DFT results

orthorhombic calcium silver silicide (CaAg3Si2) (Cmmm) by optB88-vdW → cell volume V 231.4 Å³, number of formula units Z 2
Hf3CrN4 (R-3m) by DFT (r2SCAN) → cell volume V (hexagonal axes, Z = 3) 260.0 Å³
orthorhombic lanthanum silicide (La3Si4) (Immm) by DFT (r2SCAN) → cell volume V 335.9 Å³, number of formula units Z 2
perovskite KCuF3 (I4/mcm) by optB88-vdW → cell volume V 268.8 Å³, number of formula units Z 4, volume per atom 13.44 Å³
monoclinic ordered Hg0.25Zn0.75S (Cm) by r²SCAN+D3(BJ)-ATM → cell volume V (16 atoms) 333.1 Å³
orthorhombic calcium copper oxide (CaCuO2) (Cmcm) by DFT-PBE → cell volume V 210.7 Å³, number of formula units Z 4, volume per atom 13.17 Å³
rock-salt rubidium fluoride by DFT-PBE → cell volume V (Z = 4) 189.2 Å³
Na2CoIrS4 (C2/m) by r²SCAN+rVV10 → cell volume V 270.1 Å³, number of formula units Z 2
hexagonal V2GeN (P63/mmc) by DFT (r2SCAN) → cell volume V (Z = 2) 95.20 Å³
rhombohedral FeCl2F6 (R-3) by DFT (LDA) → cell volume V (hexagonal axes, 27 atoms) 347.4 Å³, volume per atom 12.87 Å³
Hf2ZrGe3 (Pnma) by DFT (r2SCAN) → cell volume V 440.9 Å³, number of atoms in the cell 24, volume per atom 18.37 Å³
Cs2SrCoF6 (Fm-3m) by r²SCAN+U → cell volume V 715.2 Å³, number of formula units Z 4, volume per atom 17.88 Å³
monoclinic In3Se2S2 (C2/m) by r²SCAN+D3(BJ)-ATM → cell volume V (Z = 2) 330.4 Å³
CoNiGeSi (P21) by MACE-MPA-0 (machine-learned potential) → cell volume V 93.91 Å³, number of formula units Z 2
rhombohedral MgZn3S2Te2 (R3m) by PET-OMAD-S (machine-learned potential) → cell volume V (hexagonal axes) 586.7 Å³, number of formula units Z 3, volume per atom 24.44 Å³
tetragonal intermetallic Pd2InAl (P4/mmm) by DFT (r2SCAN) → cell volume V 126.7 Å³, number of formula units Z 2